Calculated properties

* Si$_{2}$GeSn (space group No. 156): GFN1-xTB (tight binding) unit cell volume 198.4 Å³, number of formula units Z 2
* InZnSiN$_{3}$ (space group No. 9): PBEsol volume of the conventional unit cell (24 atoms) 283.1 Å³
* CoNiRu$_{6}$ (space group No. 65): r2SCAN (remark: doubtful) volume of the unit cell (Z = 2) 216.2 Å³
* BiCuSF2 (space group Cmcm): r2SCAN unit cell volume 353.8 Å³, number of atoms in the cell 20, volume per atom 17.69 Å³